Computed values

Calculations on orthorhombic Sc3Cu (210) (Pnma, orthorhombic) with r²SCAN yield an E_surf of 1.51 J m⁻².
With HSE, we obtain for Ti4CoCuAl4 (Amm2) a polycrystalline transverse sound velocity of 4.110 km/s and a θ_D^el of 554.1 K.
With r²SCAN, we obtain for tetragonal Y5AuGa2 (I4/mcm, tetragonal) an yttrium 4d density of states at the Fermi energy per eV per yttrium atom of 0.81, a gold 5d density of states at the Fermi energy per eV per gold atom of 0.045, a gallium 4s density of states at the Fermi energy per eV per gallium atom of 0.014 and a gallium 4p density of states at the Fermi energy per eV per gallium atom of 0.19.
Calculations on the (10-10) surface of Li3Ni2Al3 (P-62m) with r²SCAN yield a work function Φ of 3.31 eV.
With r²SCAN+rVV10 with HSE06 band edges, we obtain for the InSe(0001) (P6_3/mmc)/K2Pt(111) (Fm-3m) heterojunction a valence band offset ΔE_v (positive if lower in K2Pt) of -1.35 eV and a conduction band offset ΔE_c (positive if lower in K2Pt) of -2.05 eV.
With r²SCAN, we obtain for Y2AuGa3 (Cm) a (ρλ)_max (worst transport axis) of 24.2 ×10⁻¹⁶ Ω m² and a spin polarization of the current of 30 %.
Calculations on cubic Ba3MgO (Pm-3m, cubic) (biaxially strained by -2% in the (001) plane) with SOGGA yield a density of states N(E) averaged over approximately E_F ± 0.2 eV of 0.954 states/eV per atom, an elastic strain energy of 2.671 meV atom⁻¹ and a direction-averaged in-plane stress σ_ip (positive for tension) of -0.719 GPa.
Calculations on NaMgAuTe2 (P2/c) with r²SCAN+rVV10 yield a hole effective mass at 5° from the normal to the ab plane of 0.39 m_0, a m_h* along b of 0.55 m_0 and a m_h* (5° from a) of 1.7 m_0.
Calculations on orthorhombic ordered Mg0.5Cd0.5O (Pmmn, orthorhombic) with r²SCAN yield a ΔH_f of -2.05 eV/atom.
Calculations on cubic Li2AgAl (F-43m, cubic) with r²SCAN yield a B_0 of 54 GPa.
Calculations on conduction-band electrons in rhombohedral CaBi2Se4 (R-3m, rhombohedral) with HSE06+SOC yield a thermopower at 900 K for a doping level of 1e+18 cm⁻³ of -307 μV K⁻¹, a thermopower at 900 K for a doping level of 1e+19 cm⁻³ of -275 μV K⁻¹ and a thermopower at 900 K for a doping level of 1e+20 cm⁻³ of -125 μV K⁻¹.
Calculations on MgMnAu2 (P4/mmm) with r²SCAN yield a 3d orbital population per Mn atom (occupied states) of 5.5, an occupied Mn 3d band center relative to the Fermi level of -3.45 eV, a 5d orbital population per Au atom (occupied states) of 9.8 and an occupied Au 5d band center relative to the Fermi level of -5.12 eV.
With r²SCAN, we obtain for tetragonal Ba2AgAl3Ge4 (P-4m2, tetragonal) a free-carrier plasma energy without interband screening of 4.29 eV, a lowest principal unscreened plasma frequency of 1.35 eV, an energy of the lowest-lying plasmon of 12.51 eV, an opaque-surface solar absorptance α_sol of 44 %, a luminous transmittance T_lum for a 10 nm thin film of 20 % and a width of the energy range where the principal components of Re ε differ in sign of 0.51 eV.
Calculations on monoclinic SrV2O6 (C2/c, monoclinic) with r²SCAN yield a ∂E_g/∂p of 15.9 meV/GPa, a calculated bandgap volume deformation potential α_V of -0.44 eV, a calculated dE_g^dir/d ln V of -0.31 eV and a K of 27.7 GPa.
With r²SCAN, we obtain for monoclinic Ba3Pd2In (P2_1/c, monoclinic) a (ρλ)_max (worst transport axis) of 65.8 ×10⁻¹⁶ Ω m².
Calculations on the 237Np Mössbauer spectrum of NaNpO2(OH)2 (P212121) with r²SCAN yield a Np isomer shift relative to NpAl2 of -28 mm/s.
With HSE, we obtain for trigonal ordered Ga0.5Al0.5N (P3m1, trigonal) a calculated energy gap of 4.21 eV.
With GGA-PBEsol, we obtain for Ge substituting for Sb (site 2 of 2) in In4Sb3Se (I-42m) (1 in 12) a density of states N(E) averaged over approximately E_F ± 0.4 eV of 0.262 states/eV per atom.
With r²SCAN, we obtain for tetragonal ScZr4In5 (P4/mmm, tetragonal) an average Bader volume per Sc atom of 13.9 Å3, an average Bader volume per Zr atom of 18.5 Å3 and an average Bader volume per In atom of 26.5 Å3.
Calculations on orthorhombic Ta5Au (100) (Cmmm, orthorhombic) (d_slab = 6.9 Å) with HISS yield a work function Φ of 4.28 eV.
With r²SCAN+rVV10 with HSE06 band edges, we obtain for the Ag2BaSnSe4(010) (I222)/InAs(111)A (F-43m) heterojunction a valence band offset ΔE_v (positive if lower in InAs) of 0.73 eV and a conduction band offset ΔE_c (positive if lower in InAs) of 1.31 eV.
With r²SCAN, we obtain for monoclinic Ag5Au6Zn (C2/m, monoclinic) a free-carrier plasma energy without interband screening of 7.95 eV, a lowest principal unscreened plasma frequency of 7.44 eV, a negative of the ratio of the real to the imaginary part of the permittivity at 633 nm of 6.5, an opaque-surface solar absorptance α_sol of 16 %, a luminous transmittance T_lum for a 10 nm thin film of 61 % and a width of the energy range where the principal components of Re ε differ in sign of 0.00 eV.
Calculations on orthorhombic La2IrCu3 (Fmmm, orthorhombic) with r²SCAN yield a ΔH_f of -0.35 eV/atom.
With r²SCAN, we obtain for tetragonal ZrPt6Ga (P4/mmm, tetragonal) an ε″ (interband, 0.5 eV) of 16, an ε″ (interband, 0.75 eV) of 24, an ε″ (interband, 1 eV) of 23, an ε″ (interband, 1.25 eV) of 25, an ε″ (interband, 1.5 eV) of 36 and an ε″ (interband, 2 eV) of 28.
With r²SCAN+SOC, we obtain for electrons in ErB2C2 (P4/mbm) (remark: The undoped crystal's own electrons and holes change the coefficient by 10 μV/K or more up to 10²⁰ per cm³ at 300 K, up to 10²¹ at 600 K and up to 10²¹ at 900 K, and the second set's often at heavier doping and lower temperature too. Those values hang on the overlap, and on giving electrons and holes the same relaxation time. r2SCAN can close a real gap. In the DFT code and without spin-orbit coupling, HSE06 gives these bands no gap) a thermopower at 900 K for a doping level of 1e+18 cm⁻³ of -13 μV K⁻¹, a thermopower at 900 K for a doping level of 1e+19 cm⁻³ of -13 μV K⁻¹, a thermopower at 900 K for a doping level of 1e+20 cm⁻³ of -13 μV K⁻¹ and a thermopower at 900 K for a doping level of 1e+21 cm⁻³ of -12 μV K⁻¹.
With HSE06+SOC, we obtain for holes in triclinic NaPTeO5 (P-1, triclinic) a peak thermoelectric power factor per relaxation time at 300 K of 11 ×10¹⁰ W/(m K² s), a peak thermoelectric power factor per relaxation time at 600 K of 20 ×10¹⁰ W/(m K² s) and a peak thermoelectric power factor per relaxation time at 900 K of 26 ×10¹⁰ W/(m K² s).
Calculations on the (210) surface of pyrite-type MnTe2 (Pa-3) (ending in half a plane of Mn over Te) with r²SCAN+rVV10 yield a site-projected magnetic moment of the outermost Mn atoms of 4.13 μ_B.
Calculations on hexagonal Sc3NiIr2Sn3 (P-62m, hexagonal) with r²SCAN yield a wavelength of the dip in R(λ) of 530 nm and a reflectance at the dip of 45 %.
Calculations on orthorhombic TlAcCl4 (Pnma, orthorhombic) with r²SCAN+rVV10 yield a 6s orbital population per Tl atom (occupied states) of 1.9, a normalized first moment of the occupied Tl 6s projected density of states about the VBM of -2.84 eV, a 6p orbital population per Tl atom (occupied states) of 0.7, a 6d orbital population per Ac atom (occupied states) of 1.6, a 5f orbital population per Ac atom (occupied states) of 0.4 and a normalized first moment of the occupied Ac 5f projected density of states about the VBM of -2.40 eV.
With r²SCAN, we obtain for monoclinic Ho4N2S3 (C2/m, monoclinic) an electron effective mass m_e* along the b direction of 0.43 m_0, an electron m* at 7° relative to the a axis of 2.2 m_0 and an effective electron mass at 7° to the ab-plane normal of 6.3 m_0.
With r²SCAN, we obtain for tetragonal Ti8GaC4 (310) (I4/m, tetragonal) (terminated by Ti over Ti) a shift of the outer Ti atoms toward the vacuum, relative to the slab midplane of 0.01 Å.
Calculations on a film of SrSn(010) (Cmcm) on Hf3AlN(010) (Cmcm) with r²SCAN+rVV10 yield a separation work of 1.86 J m⁻², a shortest distance across the interface of 3.03 Å and a V_CPD of -2.31 eV.